r2SCAN predicts that Ti$_{3}$SbB$_{3}$O$_{13}$ [R3] has a net magnetic moment of 0.00 μB/formula unit.